MACE-MPA-0 (machine-learned potential) gives BaLaPd2Sb2 [P-3m1] a unit cell volume of 166.7 Å³, a number of atoms in the cell of 6 and a volume per atom of 27.78 Å³.
PET-OMat-S (machine-learned potential) predicts that LuPd2 [I4/mmm] has a unit cell volume (Z = 2) of 110.5 Å³.
r2SCAN+U gives CrTiO3 [Pnma] a unit cell volume of 196.8 Å³, a number of formula units Z of 4 and a volume per atom of 9.840 Å³.
HSE predicts that SrPdGe3 [I4mm] has a unit cell volume (10 atoms) of 206.3 Å³.